Computed values

HSE06+SOC run on Ca2(PO4)Cl (Pbcm), holes finished: Seebeck coefficient at 900 K and a carrier concentration of 1e+18 cm⁻³ = 770 μV/K, Seebeck coefficient at 900 K and a carrier concentration of 1e+19 cm⁻³ = 572 μV/K, Seebeck coefficient at 900 K and a carrier concentration of 1e+20 cm⁻³ = 373 μV/K, Seebeck coefficient at 900 K and a carrier concentration of 1e+21 cm⁻³ = 169 μV/K
HSE06+SOC run on Ba2CuO2Br (R-3m, No. 166), CB electrons finished: Seebeck coefficient at 900 K and a carrier concentration of 1e+18 cm⁻³ = -734 μV/K, Seebeck coefficient at 900 K and a carrier concentration of 1e+19 cm⁻³ = -536 μV/K, Seebeck coefficient at 900 K and a carrier concentration of 1e+20 cm⁻³ = -339 μV/K, Seebeck coefficient at 900 K and a carrier concentration of 1e+21 cm⁻³ = -149 μV/K
HSE06+SOC run on CuGe2P3 (Cc, No. 9), p-type conduction finished: Seebeck coefficient at 900 K and a carrier concentration of 1e+18 cm⁻³ = 222 μV/K, Seebeck coefficient at 900 K and a carrier concentration of 1e+19 cm⁻³ = 395 μV/K, Seebeck coefficient at 900 K and a carrier concentration of 1e+20 cm⁻³ = 222 μV/K, Seebeck coefficient at 900 K and a carrier concentration of 1e+21 cm⁻³ = 88 μV/K
HSE06+SOC run on Sr2NCl (R-3m, No. 166), p-type conduction (remark: The holes are so heavy that they may hop rather than move in bands, which the calculation assumes) finished: Seebeck coefficient at 900 K and a carrier concentration of 1e+18 cm⁻³ = 966 μV/K, Seebeck coefficient at 900 K and a carrier concentration of 1e+19 cm⁻³ = 768 μV/K, Seebeck coefficient at 900 K and a carrier concentration of 1e+20 cm⁻³ = 570 μV/K, Seebeck coefficient at 900 K and a carrier concentration of 1e+21 cm⁻³ = 371 μV/K
r2SCAN+SOC run on Mg4TiN4 (P-1), electrons finished: Seebeck coefficient at 900 K and a carrier concentration of 1e+18 cm⁻³ = -555 μV/K, Seebeck coefficient at 900 K and a carrier concentration of 1e+19 cm⁻³ = -358 μV/K, Seebeck coefficient at 900 K and a carrier concentration of 1e+20 cm⁻³ = -174 μV/K
r2SCAN+SOC run on IrP3O9 (P-1, No. 2), CB electrons finished: Seebeck coefficient at 900 K and a carrier concentration of 1e+18 cm⁻³ = -778 μV/K, Seebeck coefficient at 900 K and a carrier concentration of 1e+19 cm⁻³ = -580 μV/K, Seebeck coefficient at 900 K and a carrier concentration of 1e+20 cm⁻³ = -382 μV/K, Seebeck coefficient at 900 K and a carrier concentration of 1e+21 cm⁻³ = -185 μV/K
HSE06+SOC run on La3Zn3Ge2SbO14 (P321), electrons finished: Seebeck coefficient at 900 K and a carrier concentration of 1e+18 cm⁻³ = -535 μV/K, Seebeck coefficient at 900 K and a carrier concentration of 1e+19 cm⁻³ = -338 μV/K, Seebeck coefficient at 900 K and a carrier concentration of 1e+20 cm⁻³ = -157 μV/K
r2SCAN+SOC run on ordered Cd0.5Zn0.5Se (Cm, No. 8), p-type conduction finished: Seebeck coefficient at 900 K and a carrier concentration of 1e+18 cm⁻³ = 672 μV/K, Seebeck coefficient at 900 K and a carrier concentration of 1e+19 cm⁻³ = 475 μV/K, Seebeck coefficient at 900 K and a carrier concentration of 1e+20 cm⁻³ = 284 μV/K, Seebeck coefficient at 900 K and a carrier concentration of 1e+21 cm⁻³ = 126 μV/K
HSE06+SOC run on K2PbP4O12 (I-4), electrons finished: Seebeck coefficient at 900 K and a carrier concentration of 1e+18 cm⁻³ = -719 μV/K, Seebeck coefficient at 900 K and a carrier concentration of 1e+19 cm⁻³ = -521 μV/K, Seebeck coefficient at 900 K and a carrier concentration of 1e+20 cm⁻³ = -323 μV/K, Seebeck coefficient at 900 K and a carrier concentration of 1e+21 cm⁻³ = -127 μV/K
HSE06+SOC run on TlSe-type InGaTe2 (I4/mcm), holes finished: Seebeck coefficient at 900 K and a carrier concentration of 1e+18 cm⁻³ = -4 μV/K, Seebeck coefficient at 900 K and a carrier concentration of 1e+19 cm⁻³ = 13 μV/K, Seebeck coefficient at 900 K and a carrier concentration of 1e+20 cm⁻³ = 104 μV/K
HSE06+SOC run on CsHSeO4 (P2_1/c, No. 14), CB electrons finished: Seebeck coefficient at 900 K and a carrier concentration of 1e+18 cm⁻³ = -560 μV/K, Seebeck coefficient at 900 K and a carrier concentration of 1e+19 cm⁻³ = -363 μV/K, Seebeck coefficient at 900 K and a carrier concentration of 1e+20 cm⁻³ = -177 μV/K
r2SCAN+SOC run on Se2S (C2, No. 5), p-type conduction finished: Seebeck coefficient at 900 K and a carrier concentration of 1e+18 cm⁻³ = 727 μV/K, Seebeck coefficient at 900 K and a carrier concentration of 1e+19 cm⁻³ = 530 μV/K, Seebeck coefficient at 900 K and a carrier concentration of 1e+20 cm⁻³ = 332 μV/K, Seebeck coefficient at 900 K and a carrier concentration of 1e+21 cm⁻³ = 142 μV/K
HSE06+SOC run on ZnGa4As4S (R3m, No. 160), p-type conduction finished: Seebeck coefficient at 900 K and a carrier concentration of 1e+18 cm⁻³ = 549 μV/K, Seebeck coefficient at 900 K and a carrier concentration of 1e+19 cm⁻³ = 354 μV/K, Seebeck coefficient at 900 K and a carrier concentration of 1e+20 cm⁻³ = 185 μV/K, Seebeck coefficient at 900 K and a carrier concentration of 1e+21 cm⁻³ = 77 μV/K
r2SCAN+SOC run on Sr2Sb2O2Te3 (C2/m, No. 12), CB electrons (remark: The undoped crystal's own electrons and holes change the coefficient by 10 μV/K or more up to 10¹⁹ per cm³ at 600 K and up to 10²⁰ at 900 K, and the second set's often at heavier doping and lower temperature too. Those values hang on the gap, and on giving electrons and holes the same relaxation time. r2SCAN usually makes a gap too narrow. HSE06 gives these bands a gap of 0.53 eV) finished: Seebeck coefficient at 900 K and a carrier concentration of 1e+20 cm⁻³ = -275 μV/K, Seebeck coefficient at 900 K and a carrier concentration of 1e+21 cm⁻³ = -118 μV/K
r2SCAN+SOC run on Ba2ZnGe2OS6 (P-42_1m, No. 113), CB electrons finished: Seebeck coefficient at 900 K and a carrier concentration of 1e+18 cm⁻³ = -501 μV/K, Seebeck coefficient at 900 K and a carrier concentration of 1e+19 cm⁻³ = -307 μV/K, Seebeck coefficient at 900 K and a carrier concentration of 1e+20 cm⁻³ = -148 μV/K
HSE06+SOC run on Ba2PdO3 (barium palladium oxide) (Immm, No. 71), CB electrons finished: Seebeck coefficient at 900 K and a carrier concentration of 1e+18 cm⁻³ = -681 μV/K, Seebeck coefficient at 900 K and a carrier concentration of 1e+19 cm⁻³ = -483 μV/K, Seebeck coefficient at 900 K and a carrier concentration of 1e+20 cm⁻³ = -288 μV/K, Seebeck coefficient at 900 K and a carrier concentration of 1e+21 cm⁻³ = -112 μV/K
HSE06+SOC run on NH4Ge3O4(BO4) (P-1, No. 2), p-type conduction (remark: The holes are so heavy that they may hop rather than move in bands, which the calculation assumes) finished: Seebeck coefficient at 900 K and a carrier concentration of 1e+18 cm⁻³ = 793 μV/K, Seebeck coefficient at 900 K and a carrier concentration of 1e+19 cm⁻³ = 595 μV/K, Seebeck coefficient at 900 K and a carrier concentration of 1e+20 cm⁻³ = 396 μV/K, Seebeck coefficient at 900 K and a carrier concentration of 1e+21 cm⁻³ = 194 μV/K
HSE06+SOC run on cubic Ca2Sn (Fm-3m), holes finished: Seebeck coefficient at 900 K and a carrier concentration of 1e+18 cm⁻³ = -299 μV/K, Seebeck coefficient at 900 K and a carrier concentration of 1e+19 cm⁻³ = 531 μV/K, Seebeck coefficient at 900 K and a carrier concentration of 1e+20 cm⁻³ = 471 μV/K, Seebeck coefficient at 900 K and a carrier concentration of 1e+21 cm⁻³ = 280 μV/K
HSE06+SOC run on Hf(AsO4)F (C2/m), electrons finished: Seebeck coefficient at 900 K and a carrier concentration of 1e+18 cm⁻³ = -727 μV/K, Seebeck coefficient at 900 K and a carrier concentration of 1e+19 cm⁻³ = -529 μV/K, Seebeck coefficient at 900 K and a carrier concentration of 1e+20 cm⁻³ = -334 μV/K, Seebeck coefficient at 900 K and a carrier concentration of 1e+21 cm⁻³ = -154 μV/K
r2SCAN+SOC run on Y4O4S3 (Amm2), electrons finished: Seebeck coefficient at 900 K and a carrier concentration of 1e+18 cm⁻³ = -666 μV/K, Seebeck coefficient at 900 K and a carrier concentration of 1e+19 cm⁻³ = -468 μV/K, Seebeck coefficient at 900 K and a carrier concentration of 1e+20 cm⁻³ = -274 μV/K, Seebeck coefficient at 900 K and a carrier concentration of 1e+21 cm⁻³ = -103 μV/K
r2SCAN+SOC run on YIn(PO4)2 (I-4m2, No. 119), CB electrons finished: Seebeck coefficient at 900 K and a carrier concentration of 1e+18 cm⁻³ = -562 μV/K, Seebeck coefficient at 900 K and a carrier concentration of 1e+19 cm⁻³ = -366 μV/K, Seebeck coefficient at 900 K and a carrier concentration of 1e+20 cm⁻³ = -181 μV/K, Seebeck coefficient at 900 K and a carrier concentration of 1e+21 cm⁻³ = -66 μV/K
HSE06+SOC run on Zn2Ti3O8 (zinc titanium oxide) (P4_332, No. 212), p-type conduction finished: Seebeck coefficient at 900 K and a carrier concentration of 1e+18 cm⁻³ = 825 μV/K, Seebeck coefficient at 900 K and a carrier concentration of 1e+19 cm⁻³ = 627 μV/K, Seebeck coefficient at 900 K and a carrier concentration of 1e+20 cm⁻³ = 428 μV/K, Seebeck coefficient at 900 K and a carrier concentration of 1e+21 cm⁻³ = 231 μV/K
HSE06+SOC run on ordered Mg0.75Zn0.25Te (P-43m, No. 215), CB electrons finished: Seebeck coefficient at 900 K and a carrier concentration of 1e+18 cm⁻³ = -497 μV/K, Seebeck coefficient at 900 K and a carrier concentration of 1e+19 cm⁻³ = -304 μV/K, Seebeck coefficient at 900 K and a carrier concentration of 1e+20 cm⁻³ = -138 μV/K
r2SCAN+SOC run on smithsonite (ZnCO3) (R-3c), holes finished: Seebeck coefficient at 900 K and a carrier concentration of 1e+18 cm⁻³ = 842 μV/K, Seebeck coefficient at 900 K and a carrier concentration of 1e+19 cm⁻³ = 644 μV/K, Seebeck coefficient at 900 K and a carrier concentration of 1e+20 cm⁻³ = 445 μV/K, Seebeck coefficient at 900 K and a carrier concentration of 1e+21 cm⁻³ = 248 μV/K
r2SCAN+SOC run on ZrSn2O6 (zirconium tin oxide) (P-31m, No. 162), CB electrons finished: Seebeck coefficient at 900 K and a carrier concentration of 1e+18 cm⁻³ = -609 μV/K, Seebeck coefficient at 900 K and a carrier concentration of 1e+19 cm⁻³ = -415 μV/K, Seebeck coefficient at 900 K and a carrier concentration of 1e+20 cm⁻³ = -253 μV/K, Seebeck coefficient at 900 K and a carrier concentration of 1e+21 cm⁻³ = -161 μV/K
HSE06+SOC run on HfGe2F8 (C2/m, No. 12), CB electrons finished: Seebeck coefficient at 900 K and a carrier concentration of 1e+18 cm⁻³ = -745 μV/K, Seebeck coefficient at 900 K and a carrier concentration of 1e+19 cm⁻³ = -547 μV/K, Seebeck coefficient at 900 K and a carrier concentration of 1e+20 cm⁻³ = -349 μV/K, Seebeck coefficient at 900 K and a carrier concentration of 1e+21 cm⁻³ = -153 μV/K
r2SCAN+SOC run on GaNbO4 (P2/c), electrons finished: Seebeck coefficient at 900 K and a carrier concentration of 1e+18 cm⁻³ = -784 μV/K, Seebeck coefficient at 900 K and a carrier concentration of 1e+19 cm⁻³ = -586 μV/K, Seebeck coefficient at 900 K and a carrier concentration of 1e+20 cm⁻³ = -389 μV/K, Seebeck coefficient at 900 K and a carrier concentration of 1e+21 cm⁻³ = -202 μV/K
r2SCAN+SOC run on PbSb2O6-type CaSb2O6, CB electrons finished: Seebeck coefficient at 900 K and a carrier concentration of 1e+18 cm⁻³ = -527 μV/K, Seebeck coefficient at 900 K and a carrier concentration of 1e+19 cm⁻³ = -331 μV/K, Seebeck coefficient at 900 K and a carrier concentration of 1e+20 cm⁻³ = -151 μV/K
HSE06+SOC run on Ba3Al2S6 (barium aluminum sulfide) (C2/c, No. 15), CB electrons finished: Seebeck coefficient at 900 K and a carrier concentration of 1e+18 cm⁻³ = -724 μV/K, Seebeck coefficient at 900 K and a carrier concentration of 1e+19 cm⁻³ = -526 μV/K, Seebeck coefficient at 900 K and a carrier concentration of 1e+20 cm⁻³ = -328 μV/K, Seebeck coefficient at 900 K and a carrier concentration of 1e+21 cm⁻³ = -138 μV/K
r2SCAN+SOC run on SrAg2GeSe2S2 (C2, No. 5), CB electrons (remark: The undoped crystal's own electrons and holes change the coefficient by 10 μV/K or more up to 10¹⁸ per cm³ at 900 K, and the second set's often at heavier doping and lower temperature too. Those values hang on the gap, and on giving electrons and holes the same relaxation time. r2SCAN usually makes a gap too narrow. HSE06 gives these bands a gap of 1.09 eV) finished: Seebeck coefficient at 900 K and a carrier concentration of 1e+18 cm⁻³ = -272 μV/K, Seebeck coefficient at 900 K and a carrier concentration of 1e+19 cm⁻³ = -360 μV/K, Seebeck coefficient at 900 K and a carrier concentration of 1e+20 cm⁻³ = -194 μV/K, Seebeck coefficient at 900 K and a carrier concentration of 1e+21 cm⁻³ = -87 μV/K
r2SCAN+SOC run on Li3PrSb2 (lithium praseodymium antimonide) (P-3m1, No. 164), p-type conduction (remark: The undoped crystal's own electrons and holes change the coefficient by 10 μV/K or more up to 10¹⁹ per cm³ at 300 K, up to 10²⁰ at 600 K and up to 10²⁰ at 900 K, and the second set's often at heavier doping and lower temperature too. Those values, of which some even have their sign reversed, hang on the overlap, and on giving electrons and holes the same relaxation time. r2SCAN can close a real gap. In the DFT code and without spin-orbit coupling, HSE06 gives these bands a gap of 0.07 eV) finished: Seebeck coefficient at 900 K and a carrier concentration of 1e+18 cm⁻³ = -30 μV/K, Seebeck coefficient at 900 K and a carrier concentration of 1e+19 cm⁻³ = -23 μV/K, Seebeck coefficient at 900 K and a carrier concentration of 1e+20 cm⁻³ = 41 μV/K, Seebeck coefficient at 900 K and a carrier concentration of 1e+21 cm⁻³ = 68 μV/K
r2SCAN+SOC run on Na2SeO4 (Fddd, No. 70), p-type conduction (remark: The holes are so heavy that they may hop rather than move in bands, which the calculation assumes) finished: Seebeck coefficient at 900 K and a carrier concentration of 1e+18 cm⁻³ = 849 μV/K, Seebeck coefficient at 900 K and a carrier concentration of 1e+19 cm⁻³ = 651 μV/K, Seebeck coefficient at 900 K and a carrier concentration of 1e+20 cm⁻³ = 452 μV/K, Seebeck coefficient at 900 K and a carrier concentration of 1e+21 cm⁻³ = 253 μV/K